{"compound": "BaO6H4", "space_group": "No. 1", "method": "r2SCAN + SOC", "valence spin splitting [meV]": 8, "conduction spin splitting [meV]": 0.00}
{"compound": "C13H9FN4O4", "space_group": "No. 2", "method": "r2SCAN + SOC", "valence spin splitting [meV]": 0.00, "valence spin splitting coefficient α [eV Å]": 0.00, "conduction spin splitting [meV]": 0.00, "conduction spin splitting coefficient α [eV Å]": 0.00}
{"compound": "InGeBr3", "space_group": "Cmcm", "method": "r2SCAN + SOC", "valence spin splitting [meV]": 0.00, "valence spin splitting coefficient α [eV Å]": 0.00, "conduction spin splitting [meV]": 0.00, "conduction spin splitting coefficient α [eV Å]": 0.00}
{"compound": "Na5WO4N", "space_group": "Cmc21", "method": "r2SCAN + SOC", "valence spin splitting [meV]": 0.00, "conduction spin splitting [meV]": 0.00}
{"compound": "Hf15CaO31", "space_group": "No. 1", "method": "r2SCAN + SOC", "valence spin splitting [meV]": 0.00, "conduction spin splitting [meV]": 0.00}
{"compound": "C12H8N6O2S", "space_group": "No. 15", "method": "r2SCAN + SOC", "valence spin splitting [meV]": 0.00, "valence spin splitting coefficient α [eV Å]": 0.00, "conduction spin splitting [meV]": 0.00, "conduction spin splitting coefficient α [eV Å]": 0.00}
{"compound": "C2H12N6O6S2Zn", "space_group": "Fdd2", "method": "r2SCAN + SOC", "valence spin splitting [meV]": 1, "conduction spin splitting [meV]": 0.00}
{"compound": "MgS", "space_group": "No. 160", "method": "r2SCAN + SOC", "valence spin splitting [meV]": 0.00, "conduction spin splitting [meV]": 0.00}
{"compound": "BaCuSbSe3", "space_group": "P21/m", "method": "r2SCAN + SOC", "valence spin splitting [meV]": 0.00, "valence spin splitting coefficient α [eV Å]": 0.00, "conduction spin splitting [meV]": 0.00, "conduction spin splitting coefficient α [eV Å]": 0.00}
{"compound": "GaAuI3Br", "space_group": "No. 1", "method": "r2SCAN + SOC", "valence spin splitting [meV]": 25, "conduction spin splitting [meV]": 9, "conduction spin splitting coefficient α [eV Å]": 0.20}
{"compound": "Sr2LuTaO6", "space_group": "P21/c", "method": "r2SCAN + SOC", "valence spin splitting [meV]": 0.00, "valence spin splitting coefficient α [eV Å]": 0.00, "conduction spin splitting [meV]": 0.00, "conduction spin splitting coefficient α [eV Å]": 0.00}
{"compound": "MgAg2CaCl6", "space_group": "No. 146", "method": "r2SCAN + SOC", "valence spin splitting [meV]": 6, "valence spin splitting coefficient α [eV Å]": 0.07, "conduction spin splitting [meV]": 0.00}
{"compound": "Cs2S3", "space_group": "No. 36", "method": "r2SCAN + SOC", "valence spin splitting [meV]": 10, "conduction spin splitting [meV]": 0.00}
{"compound": "NaLi2PaS4", "space_group": "P2/m", "method": "r2SCAN + SOC", "valence spin splitting [meV]": 0.00, "valence spin splitting coefficient α [eV Å]": 0.00, "conduction spin splitting [meV]": 0.00, "conduction spin splitting coefficient α [eV Å]": 0.00}
{"compound": "Ba3SrSi8O8N8", "space_group": "P1", "method": "r2SCAN + SOC", "valence spin splitting [meV]": 0.00, "conduction spin splitting [meV]": 0.00}
{"compound": "CuPO4", "space_group": "No. 82", "method": "r2SCAN + SOC", "valence spin splitting [meV]": 0.00, "conduction spin splitting [meV]": 0.00}
{"compound": "alpha-Li3BO3", "method": "r2SCAN + SOC", "valence spin splitting [meV]": 0.00, "valence spin splitting coefficient α [eV Å]": 0.00, "conduction spin splitting [meV]": 0.00, "conduction spin splitting coefficient α [eV Å]": 0.00}
{"compound": "FrPaF6", "space_group": "R-3", "method": "r2SCAN + SOC", "valence spin splitting [meV]": 0.00, "valence spin splitting coefficient α [eV Å]": 0.00, "conduction spin splitting [meV]": 0.00, "conduction spin splitting coefficient α [eV Å]": 0.00}
{"compound": "C10H10AgN3O5", "space_group": "No. 2", "method": "r2SCAN + SOC", "valence spin splitting [meV]": 0.00, "valence spin splitting coefficient α [eV Å]": 0.00, "conduction spin splitting [meV]": 0.00, "conduction spin splitting coefficient α [eV Å]": 0.00}
{"compound": "ScFr2Br5", "space_group": "No. 123", "method": "r2SCAN + SOC", "valence spin splitting [meV]": 0.00, "valence spin splitting coefficient α [eV Å]": 0.00, "conduction spin splitting [meV]": 0.00, "conduction spin splitting coefficient α [eV Å]": 0.00}
{"compound": "C14H15NO2S", "space_group": "No. 2", "method": "r2SCAN + SOC", "valence spin splitting [meV]": 0.00, "valence spin splitting coefficient α [eV Å]": 0.00, "conduction spin splitting [meV]": 0.00, "conduction spin splitting coefficient α [eV Å]": 0.00}
{"compound": "AlPdZrLi", "space_group": "No. 216", "method": "r2SCAN + SOC", "valence spin splitting [meV]": 33, "conduction spin splitting [meV]": 0.00}
{"compound": "NbAgCs2S4", "space_group": "No. 70", "method": "r2SCAN + SOC", "valence spin splitting [meV]": 0.00, "valence spin splitting coefficient α [eV Å]": 0.00, "conduction spin splitting [meV]": 0.00, "conduction spin splitting coefficient α [eV Å]": 0.00}
{"compound": "Pd2BaP3", "space_group": "No. 14", "method": "r2SCAN + SOC", "valence spin splitting [meV]": 0.00, "valence spin splitting coefficient α [eV Å]": 0.00, "conduction spin splitting [meV]": 0.00, "conduction spin splitting coefficient α [eV Å]": 0.00}
{"compound": "LiAgRhF5", "space_group": "C2/c", "method": "r2SCAN + SOC", "valence spin splitting [meV]": 0.00, "valence spin splitting coefficient α [eV Å]": 0.00, "conduction spin splitting [meV]": 0.00, "conduction spin splitting coefficient α [eV Å]": 0.00}
{"compound": "Sb2O2Se", "space_group": "No. 139", "method": "r2SCAN + SOC", "valence spin splitting [meV]": 0.00, "valence spin splitting coefficient α [eV Å]": 0.00, "conduction spin splitting [meV]": 0.00, "conduction spin splitting coefficient α [eV Å]": 0.00}
{"compound": "Na3GaP2O8", "space_group": "No. 2", "method": "r2SCAN + SOC", "valence spin splitting [meV]": 0.00, "valence spin splitting coefficient α [eV Å]": 0.00, "conduction spin splitting [meV]": 0.00, "conduction spin splitting coefficient α [eV Å]": 0.00}
{"compound": "MgBi2S4", "space_group": "No. 227", "method": "r2SCAN + SOC", "valence spin splitting [meV]": 0.00, "valence spin splitting coefficient α [eV Å]": 0.00, "conduction spin splitting [meV]": 0.00, "conduction spin splitting coefficient α [eV Å]": 0.00}
{"compound": "Ba2CaSb2", "space_group": "Ibam", "method": "r2SCAN + SOC", "valence spin splitting [meV]": 0.00, "valence spin splitting coefficient α [eV Å]": 0.00, "conduction spin splitting [meV]": 0.00, "conduction spin splitting coefficient α [eV Å]": 0.00}
{"compound": "Cu3LiBr4", "space_group": "No. 121", "method": "r2SCAN + SOC", "valence spin splitting [meV]": 0.00, "conduction spin splitting [meV]": 0.00}
{"compound": "C11H14ClN3O2S", "space_group": "No. 2", "method": "r2SCAN + SOC", "valence spin splitting [meV]": 0.00, "valence spin splitting coefficient α [eV Å]": 0.00, "conduction spin splitting [meV]": 0.00, "conduction spin splitting coefficient α [eV Å]": 0.00}
{"compound": "In2Ge2O7", "space_group": "Fd-3m", "method": "r2SCAN + SOC", "valence spin splitting [meV]": 0.00, "valence spin splitting coefficient α [eV Å]": 0.00, "conduction spin splitting [meV]": 0.00, "conduction spin splitting coefficient α [eV Å]": 0.00}